Simulation summary

DFT (r2SCAN) predicts that ordered Ba1.5Sr0.5SnS4 (#5) has a unit cell volume of 835.3 Å³ and a number of atoms in the cell of 28.
r2SCAN+rVV10 gives Ni4Cu3Zn (#139) a volume of the unit cell of 174.7 Å³ and a number of formula units Z of 2.